DFT results

LaCoO$_{3}$ (Pnma, #62)
functional: HSE06
conventional cell volume (Z = 4): 218.0 Å³
volume per atom: 10.90 Å³

ZrTi7Co8 (I4/mmm)
functional: PBE
unit cell volume: 436.5 Å³
number of formula units Z: 2

CrTiSiC$_{3}$ (P3m1, #156)
functional: r2SCAN
unit cell volume (6 atoms): 69.25 Å³

InAl$_{3}$P$_{3}$Sb (Cm, #8)
functional: PBEsol
volume of the unit cell (16 atoms): 379.2 Å³

Ti$_{2}$ZnGe$_{3}$ (Amm2, #38)
functional: r2SCAN
volume of the conventional unit cell (Z = 2): 188.2 Å³

PtTe2 (P-3m1)
functional: LDA
volume of the conventional unit cell (Z = 1): 70.47 Å³

InAl2NAs2 (Cm)
functional: r2SCAN
cell volume: 232.0 Å³
number of formula units Z: 2

PdZn8 (I4/mmm)
functional: PBEsol
unit cell volume (Z = 2): 248.0 Å³

Li2HgSiSe4 (Pmn21)
functional: PBEsol
volume of the unit cell (Z = 2): 380.1 Å³
volume per atom: 23.76 Å³

CdFeOS (R3m, #160)
functional: PET-OMat-S (machine-learned potential)
remark: doubtful: it relaxed to a cell whose proportions differ from the given one's by over 8%
conventional cell volume (hexagonal axes): 184.1 Å³
number of atoms in the cell: 12

LuAu$_{3}$Cl$_{6}$ (R$\bar{3}$, #148)
functional: r2SCAN
cell volume (hexagonal axes): 789.9 Å³
number of atoms in the cell: 30
volume per atom: 26.33 Å³

Al$_{3}$As$_{2}$N (Cmc2$_{1}$, #36)
functional: PET-OMAD-S (machine-learned potential)
volume of the conventional unit cell (24 atoms): 421.9 Å³